Simulation summary

At the r2SCAN+rVV10 level, a-Se0.65Te0.22Ge0.13 (remark: a learned potential made the glass) shows a phonon entropy S_ph (T = 300 K) of 5.34 k_B per atom and a zero-point energy (ZPE) of 24.1 meV/atom.

According to r2SCAN, Zr0.62W0.38 metallic glass (remark: a learned potential made the glass) has a phonon entropy S_ph (T = 300 K) of 4.74 k_B per atom and a zero-point energy (ZPE) of 24.5 meV/atom.

According to r2SCAN+rVV10, a-Pb0.5Ta0.5O1.75 (remark: a learned potential made the glass) has a phonon entropy S_ph (T = 300 K) of 3.25 k_B per atom and a zero-point energy (ZPE) of 58.8 meV/atom.

At the r2SCAN+rVV10 level, amorphous Si90B10 oxynitride with 57% N (remark: a learned potential made the glass) shows a phonon entropy S_ph (T = 300 K) of 1.30 k_B per atom and a zero-point energy (ZPE) of 112 meV/atom.

According to r2SCAN, a-Ni0.51N0.28Si0.21 (remark: a learned potential made the glass; the alloy has partly unmixed) has a phonon entropy S_ph (T = 300 K) of 2.62 k_B per atom and a zero-point energy (ZPE) of 65.0 meV/atom.

At the r2SCAN+rVV10 level, a-C-B (40 at.% B, balance C, mass density 2.356 g cm⁻³) (remark: a learned potential made the glass) shows a phonon entropy S_ph (T = 300 K) of 0.789 k_B per atom and a zero-point energy (ZPE) of 140 meV/atom.

According to r2SCAN+rVV10, a-Si0.37Ta0.34Hf0.29O2.17 (remark: a learned potential made the glass) has a phonon entropy S_ph (T = 300 K) of 2.23 k_B per atom and a zero-point energy (ZPE) of 82.1 meV/atom.

At the r2SCAN+rVV10 level, a-As0.37S0.32Ge0.31 (remark: a learned potential made the glass) shows a phonon entropy S_ph (T = 300 K) of 4.09 k_B per atom and a zero-point energy (ZPE) of 34.7 meV/atom.

According to r2SCAN, amorphous Nb70Si30 (remark: a learned potential made the glass) has a phonon entropy S_ph (T = 300 K) of 3.48 k_B per atom and a zero-point energy (ZPE) of 39.6 meV/atom.

At the r2SCAN+rVV10 level, amorphous Al51Si49 oxynitride with 22% N (remark: a learned potential made the glass) shows a phonon entropy S_ph (T = 300 K) of 1.54 k_B per atom and a zero-point energy (ZPE) of 99.5 meV/atom.

According to r2SCAN+rVV10, a-Se0.53Ge0.28Ga0.19 (remark: a learned potential made the glass) has a phonon entropy S_ph (T = 300 K) of 4.69 k_B per atom and a zero-point energy (ZPE) of 27.2 meV/atom.

At the r2SCAN+rVV10 level, a-Si0.5Mg0.27Y0.23O1.61 (remark: a learned potential made the glass) shows a phonon entropy S_ph (T = 300 K) of 1.91 k_B per atom and a zero-point energy (ZPE) of 87.8 meV/atom.

At the r2SCAN level, Zr0.61Y0.39 metallic glass (remark: a learned potential made the glass; some cells are partly ordered) shows a phonon entropy S_ph (T = 300 K) of 5.10 k_B per atom and a zero-point energy (ZPE) of 21.8 meV/atom.

According to r2SCAN, Co0.67B0.12Fe0.11Ta0.1 metallic glass (remark: a learned potential made the glass; some cells are partly ordered) has a phonon entropy S_ph (T = 300 K) of 3.42 k_B per atom and a zero-point energy (ZPE) of 42.2 meV/atom.

According to r2SCAN+rVV10, amorphous Ta37Hf35Ge22W6 oxide (remark: a learned potential made the glass) has a phonon entropy S_ph (T = 300 K) of 2.42 k_B per atom and a zero-point energy (ZPE) of 72.4 meV/atom.

According to r2SCAN+rVV10, amorphous Sn44In21Ga18Al17 oxide (remark: a learned potential made the glass) has a phonon entropy S_ph (T = 300 K) of 2.29 k_B per atom and a zero-point energy (ZPE) of 71.1 meV/atom.